DFT results

NaGeH3 (R3m)
functional: r2SCAN
rigidity modulus: 3 GPa
E-modulus: 7 GPa

orthorhombic Cr<sub>2</sub>VB<sub>2</sub>C (#65)
functional: r2SCAN
rigidity modulus: 211 GPa
E-modulus: 505 GPa

β-PbLi (#221)
functional: r2SCAN
rigidity modulus: 11 GPa
E-modulus: 29 GPa

tetragonal HfNb<sub>2</sub>Sn intermetallic (#131)
functional: PBE
rigidity modulus: 36 GPa
E-modulus: 100 GPa